Calculated properties

formula & symmetry & case & functional & remark & result \\
\hline
Mo6WTa5 & #71 & - & r2SCAN & - & incompressibility 252 GPa \\
SrCu & P63/mmc & - & r2SCAN+rVV10 & - & dω_max/dP 11.3 cm-1/GPa; mode Grüneisen parameter of the highest-frequency phonon 1.58; minimum mode Grüneisen parameter for frequencies at or above 50 cm-1 0.1; volumetric elastic modulus 25 GPa \\
BeCdSe2 & #8 & using the MgBeSe2 cell parameters & r2SCAN & - & computed minimum vertical band gap 2.198 eV \\
Ba8Ni2Cu & C2/m & - & r2SCAN & - & dNN(Ba–Ni) 2.99 Å; dNN(Ba–Cu) 3.13 Å \\
Cu3Ag3P2S8 & #1 & Mg substitutional on Cu (Mg_Cu), 1a position with (x, y, z) = (0.49, 0.84, 0.25) & r2SCAN with HSE06 band edges & further charges may be stable & (1+/1-) level relative to the valence band maximum 2.04 eV; (1+/1-) level's depth below the conduction band minimum 0.29 eV \\
TaLi3SSe3 & #160 & - & r2SCAN & without LO-TO splitting & highest phonon wavenumber at q = 0 (without LO–TO splitting) 450 cm⁻¹ \\
ScMgSi2 & #123 & using the MgScGe2 cell parameters & HSE06 & - & minimum optical phonon frequency ω_min at the Γ point (imaginary modes negative) 132.3 cm⁻¹ \\
GaHg2AgF8 & #12 & - & r2SCAN & - & EFG tensor eigenvalue Vzz for Ag 10.7 ×10²¹ V/m²; asymmetry parameter of the electric field gradient at Ag 0.79; EFG tensor eigenvalue Vzz for Ga 4.02 ×10²¹ V/m²; asymmetry parameter of the electric field gradient at Ga 0.40; absolute value of the nuclear quadrupole coupling constant of gallium 16.6 MHz; highest NQR transition frequency for Ga 8.53 MHz \\
C10H8Br2CdI2N2 & P21/c & - & r2SCAN+rVV10 & - & energy separation ΔE to the next valence band 0.00 eV \\
ordered BaMg2Ga1.5Al0.5 & #115 & - & r2SCAN & - & g(EF) 0.56 per eV per atom \\
Pt5Mg3 & #65 & - & r2SCAN & - & g(EF) 0.49 per eV per atom \\
NbSn3S7Se & R3m & - & HSE06 & - & computed band-gap energy 0.0 eV \\